We ran DFT-PBEsol on the Mg-Pd compound Mg2Pd [#140] and found that its volume of the unit cell (12 atoms) is 224.1 Å³ and its volume per atom is 18.68 Å³.
When tin germanide (SnGe) [#69] is calculated with SevenNet-0 (machine-learned potential), the volume of the unit cell is 386.0 Å³ and the number of formula units Z is 8.
We ran DFT-r2SCAN on magnesium cadmium zinc selenide (MgCd2ZnSe4) [#156] and found that its volume of the unit cell is 213.4 Å³, its number of formula units Z is 1 and its volume per atom is 26.67 Å³.
When rhodium titanium germanide (Rh10TiGe5) [#6] is calculated with PET-OMAD-S (machine-learned potential), the volume of the unit cell is 220.1 Å³, the number of atoms in the cell is 16 and the volume per atom is 13.75 Å³.
When YFe11B [P4/nmm] is calculated with DFT-r2SCAN, the volume of the unit cell is 324.0 Å³ and the number of atoms in the cell is 26.
We ran PET-OMAD-S (machine-learned potential) on magnesium sulfide (MgS2) [#166] and found that its volume of the unit cell (hexagonal axes, Z = 3) is 181.7 Å³.
We ran DFT-PBEsol on the Ti-Nb-Mo compound TiNb2Mo6 [#162] and found that its volume of the unit cell (9 atoms) is 141.7 Å³.
When Zr3PtRh2Zn3 [P-62m] is calculated with DFT (LDA), the volume of the unit cell is 145.3 Å³ and the number of atoms in the cell is 9.
We ran DFT-PBEsol on ordered Hf0.25Zr0.25Ti0.5PdCuAl [#121] and found that its volume of the unit cell is 471.6 Å³ and its number of atoms in the cell is 32.
We ran DFT-PBEsol on CuIInP [#24] and found that its volume of the unit cell is 420.8 Å³ and its number of atoms in the cell is 16.
When strontium calcium tantalum oxide (SrCaTa2O6) [#121] is calculated with MACE-MPA-0 (machine-learned potential), the volume of the unit cell is 259.8 Å³, the number of formula units Z is 2 and the volume per atom is 12.99 Å³.
We ran DFT (LDA) on rock-salt BrNa [#225] and found that its volume of the unit cell is 194.3 Å³, its number of atoms in the cell is 8 and its volume per atom is 24.28 Å³.
We ran optB88-vdW on ordered AuPSe1.5S0.5 [#8] and found that its volume of the unit cell is 397.1 Å³ and its number of atoms in the cell is 16.
We ran r2SCAN+rVV10 on BrSbTe [#156] and found that its volume of the unit cell (Z = 1) is 99.42 Å³ and its volume per atom is 33.14 Å³.
When C2GaTi3 MAX phase is calculated with DFT-PBEsol, the volume of the unit cell (Z = 2) is 146.6 Å³.
We ran PBE+D3(BJ) on HfSSe [#11] and found that its volume of the unit cell is 138.2 Å³ and its number of atoms in the cell is 6.
When the Y-Co-Ni compound YCo3Ni2 [#191] is calculated with DFT-r2SCAN, the volume of the unit cell is 81.72 Å³ and the number of atoms in the cell is 6.
When calcium titanium oxide (CaTiO3) [#160] is calculated with rigid-ion Morse (force field) (remark: doubtful), the volume of the unit cell (hexagonal axes, 15 atoms) is 170.9 Å³.
We ran rev-vdW-DF2 on MoRh [Cmmm] and found that its volume of the unit cell is 57.99 Å³ and its number of formula units Z is 2.
When hcp Fe is calculated with vdW-DF3-opt1, the volume of the unit cell (2 atoms) is 19.68 Å³.
We ran DFT-PBEsol on chromium tin oxide (CrSnO4) [#65] and found that its volume of the unit cell (12 atoms) is 129.8 Å³.
When the Mg-Cu-Tl compound MgCu4Tl [#216] is calculated with DFT-PBEsol, the volume of the unit cell is 344.3 Å³, the number of formula units Z is 4 and the volume per atom is 14.34 Å³.
We ran PET-OMat-S (machine-learned potential) on Ni2Ge3 [P-3m1] and found that its volume of the unit cell is 74.98 Å³, its number of atoms in the cell is 5 and its volume per atom is 15.00 Å³.
We ran DFT-r2SCAN on lanthanum ruthenium rhodium silicide (La2Ru3RhSi4) [#115] and found that its volume of the unit cell (10 atoms) is 178.3 Å³ and its volume per atom is 17.83 Å³.
We ran DFT-PBEsol on CsCl-type RuSi and found that its volume of the unit cell is 24.65 Å³ and its number of formula units Z is 1.
We ran PET-OMAD-S (machine-learned potential) on the Mg-Sc-Pt compound MgSc2Pt2 [#127] and found that its volume of the unit cell (Z = 2) is 186.1 Å³.
When the Mg-Zn-Sn compound MgZnSn [#216] is calculated with DFT-r2SCAN, the volume of the unit cell is 259.3 Å³, the number of atoms in the cell is 12 and the volume per atom is 21.61 Å³.
When PdAg2 [C2/m] is calculated with DFT-r2SCAN, the volume of the unit cell (Z = 4) is 196.4 Å³.
We ran DFT-r2SCAN on NaSbTeO6 [R3] and found that its volume of the unit cell (hexagonal axes, Z = 3) is 393.7 Å³.
When RbPb2Sn2 [I4/mmm] is calculated with r2SCAN+rVV10, the volume of the unit cell is 346.8 Å³ and the number of formula units Z is 2.
When Sr4HfPbO8 [P2/m] is calculated with PET-MAD-S 1.6 (machine-learned potential), the volume of the unit cell is 213.6 Å³, the number of formula units Z is 1 and the volume per atom is 15.26 Å³.
We ran SevenNet-0 (machine-learned potential) on SSbSc [#129] and found that its volume of the unit cell is 138.4 Å³ and its number of formula units Z is 2.